Simulation summary

formula & space group & case & measured & theory & remark & result \\
\hline
Al2Se5 & I4/m & -0.5% biaxial strain in the (001) plane & - & r2SCAN+D3(BJ)-ATM & - & elastic strain energy 0.196 meV per atom; mean in-plane normal stress in the tension-positive convention -0.261 GPa \\
SrLaPd & Cmcm & - & - & r2SCAN+rVV10 & - & Sr 4d PDOS at E_F (states/eV/Sr atom) 0.74; La 5d PDOS at E_F (states/eV/La atom) 1.23; La 4f PDOS at E_F (states/eV/La atom) 0.11; Pd 4d PDOS at E_F (states/eV/Pd atom) 0.087 \\
BaPdAgAu & R3m & - & - & DFT (r2SCAN) & - & Ba 5p electron count per atom (filled states) 6.0; occupied Ba 5p band center relative to the Fermi level -13.87 eV; Pd 4d electron count per atom (filled states) 9.6; occupied Pd 4d band center relative to the Fermi level -2.29 eV; Ag 4d electron count per atom (filled states) 9.9; occupied Ag 4d band center relative to the Fermi level -4.58 eV \\
Cs2AuCdO & P-1 & neutral Cd vacancy, 30-atom cell & - & DFT (r2SCAN) & - & electronic DOS in a window of about ±0.4 eV centered on the Fermi energy 0.184 states/eV per atom \\
LiBaSF & P4/nmm & - & - & DFT (PBEsol) & - & G_VRH 28.52 GPa; Young's modulus E in the Hill approximation 71.69 GPa; elastic constant C11 99.30 GPa; elastic constant C12 21.56 GPa; elastic constant C13 36.02 GPa \\
GeW2O7 & P2_1/c & - & - & r2SCAN+U+rVV10 & the magnetic order is undecided & largest local moment 0.93 μB; saturation magnetisation μ_0M_s 0.00 T; energy of the lowest non-ferromagnetic order relative to the ferromagnetic state -0.2 meV per magnetic atom \\
Cs4Fe2S5 & P-1 & - & - & r2SCAN+rVV10 shifted to the HSE06 gap & - & theoretical absorption threshold measured from the band-gap energy 0.05 eV; absorption threshold for vertical transitions at α = 10 μm⁻¹ 3.02 eV; optical absorption coefficient for vertical transitions at a wavelength of 589 nm 0.00 per μm; ideal solar cell efficiency η (thickness L = 0.5 μm, direct absorption) 10.1 % \\
Ba2PdAuAl4 & Amm2 & - & - & DFT (r2SCAN) & - & elastic constant C11 96.6 GPa; elastic constant C12 38.6 GPa; elastic constant C13 31.5 GPa; elastic constant C22 127 GPa; elastic constant C23 28.8 GPa; elastic constant C33 75.6 GPa \\
Nb4GaC2P & P-6m2 & Sn-on-Ga substitution, 1 in 4 & - & OFR2 & - & electronic DOS in a window of about ±0.4 eV centered on the Fermi energy 0.404 states/eV per atom \\
amorphous Si44Ta32Zr24 oxide & - & - & - & r2SCAN+rVV10 & a learned potential made the glass & Cahill-Watson-Pohl minimum thermal conductivity at T = 300 K 0.85 W m⁻¹ K⁻¹; Cahill-Pohl lower limit to the thermal conductivity at high T 0.92 W m⁻¹ K⁻¹; P-wave velocity V_P 4.52 km s⁻¹; transverse speed of sound 2.60 km s⁻¹ \\
roterbärite (BiCuPdSe3) & - & Se vacancy, site 4a at 0.23 0.13 0.91 & - & r2SCAN with HSE06 band edges & further charges may be stable & (0/+) level relative to the valence band maximum 0.29 eV; (0/+) level's depth below the conduction band minimum 0.71 eV \\
Hf3Ti4Sn2 & C2/m & - & - & DFT (r2SCAN) & - & Hf 5d PDOS at E_F (states/eV/Hf atom) 0.58; Ti 3d PDOS at E_F (states/eV/Ti atom) 0.72; Sn 5s PDOS at E_F (states/eV/Sn atom) 0.014; Sn 5p PDOS at E_F (states/eV/Sn atom) 0.15 \\
BaMg5Ga2 & Immm & (010)-oriented surface, 12.2 Å film & - & HSE12 & - & workfunction 3.24 eV \\
Ba2NiReO6 & Fm-3m & - & - & r2SCAN+U & - & ratio of absorption cross-section to particle volume for a small sphere suspended in water at wavelengths of 400 to 700 nm 1.0 μm²/μm³; ratio of absorption cross-section to particle volume for a small sphere suspended in water at wavelengths of 700 to 1350 nm 0.21 μm²/μm³ \\
rock-salt NaCl & Fm-3m & - & zone-centre LO phonon = 265 cm⁻¹ (derived from TO frequency and measured dielectric constants, Lyddane-Sachs-Teller relation) & DFT (r2SCAN) & - & maximum polar-mode LO frequency ω_LO 262 1/cm \\
Ti3TaTe8 & R-3m & - & - & r2SCAN+rVV10 & - & resistivity–mean free path product along the worst axis 207 ×10⁻¹⁶ Ω m² \\